Computed values

Task: estimate the HSE result for FeCu8 intermetallic (I4/mmm, No. 139) (remark: not the ground state).
Answer: magnetic moment per formula unit 3.34 μB

Q: What does GGA-PBEsol give for FeCo5Cd2 intermetallic (I4/mmm, No. 139) (remark: another spin order may be lower)?
A: The magnetic moment per formula unit is 9.84 μB.

Q: What does r²SCAN give for N2OSr4 (P-1, No. 2)?
A: The magnetic moment per formula unit is 0.00 μB.

Task: estimate the GGA-PBEsol result for Se3TeV2 (P-6m2, No. 187) (remark: other calculations of this phase find no net moment).
Answer: magnetic moment per formula unit 1.68 μB